Simulation summary

| compound | symmetry | case | theory | remark | lowest q = 0 optical phonon frequency ν_opt (minus sign if imaginary) [cm^-1] |
|---|---|---|---|---|---|
| AuCuPb₂O₄ | No. 123 | - | HISS | - | -92.33 |
| In₅AgCa | No. 123 | - | PET-OMat-S (machine-learned potential) | - | 43.18 |
| rhombohedral Se | No. 148 | pressure: 4 GPa | r²SCAN+D3(BJ) | - | 92.86 |
| KNaNb2O6 | Pm | - | r2SCAN | doubtful: two programs disagree under PBEsol | 43.43 |